Simulation summary

GGA-PBEsol predicts that SrCa3Hg8 (Cm) has a volume of the unit cell (24 atoms) of 601.9 Å³. r2SCAN+D3(BJ) gives C5H7N11O6 (P-1) a volume of the unit cell (Z = 2) of 565.2 Å³. MACE-MPA-0 (machine-learned potential) predicts that Ta8Ni (I4/mmm) has a volume of the unit cell of 313.8 Å³, a number of formula units Z of 2 and a volume per atom of 17.44 Å³. r²SCAN predicts that half-Heusler GdPtSb has a volume of the unit cell of 291.2 Å³, a number of atoms in the cell of 12 and a volume per atom of 24.27 Å³.